Simulation summary

## Pb2GeTe2F2 (space group P-4m2, #115)
BLYP results
cell volume V: 199.6 Å³
number of formula units Z: 1
volume per atom: 28.51 Å³

## CdSi4 (space group Fmmm)
PET-MAD-S 1.6 (machine-learned potential) results
unit cell volume: 376.8 Å³
number of atoms in the cell: 20

## Zr4Si5Se (space group Cmcm)
DFT-r2SCAN results
unit cell volume (Z = 4): 707.2 Å³

## Cs3Cu2O3 (space group I4/mmm, #139)
DFT-r2SCAN results
volume of the unit cell: 405.9 Å³
number of formula units Z: 2

## SrMg (space group Pm-3m)
DFT-PBE results
cell volume (Z = 1): 73.36 Å³
volume per atom: 36.68 Å³

## CuAu-ordered Ga2SbAs (space group P-4m2, #115)
DFT-r2SCAN results
volume of the conventional unit cell: 102.9 Å³
number of atoms in the cell: 4

## YHBrI (space group P-3m1, #164)
PET-MAD-S 1.6+D3(BJ) (machine-learned potential) results
unit cell volume: 193.3 Å³
number of formula units Z: 2

## AgMoO3 (space group Pm-3m, #221)
DFT-PBEsol results
cell volume V (5 atoms): 58.09 Å³

## Y3N2S (space group P-3m1, #164)
DFT-r2SCAN results
unit cell volume (6 atoms): 100.0 Å³

## Mg2Cd3O5 (space group Imm2, #44)
DFT-PBEsol results
volume of the unit cell (20 atoms): 287.1 Å³

## Cs2CdSn3Se8 (space group P212121, #19)
BEEF-vdW results
volume of the unit cell (56 atoms): 2137 Å³

## ScZr3N (space group Pm-3m)
r²SCAN+rVV10 results
unit cell volume: 94.70 Å³
number of atoms in the cell: 5

## BaSiS3 (space group C2/m, #12)
DFT-r2SCAN results
unit cell volume: 507.7 Å³
number of formula units Z: 4

## LiScCuAl (space group F-43m, #216)
DFT-r2SCAN results
unit cell volume: 240.5 Å³
number of formula units Z: 4

## Ag4Zn5Al (space group P4/mmm, #123)
MACE-MPA-0 (machine-learned potential) results
unit cell volume: 160.5 Å³
number of formula units Z: 1

## CrIr3Ru2 (space group Amm2)
SevenNet-0 (machine-learned potential) results
unit-cell volume: 165.8 Å³
number of atoms in the cell: 12